First-principles data

GaPbBi$_{2}$ [Fm$\bar{3}$m]; HSE06; calculated E$_{gap}$: 0.0 eV
c-boron monophosphide, (110) face, 9.6 Å thin film; r2SCAN+rVV10; calculated E$_{gap}$: 0.7 eV; vs measured: bulk BP (F-43m): band gap = 2.0 eV (298 K)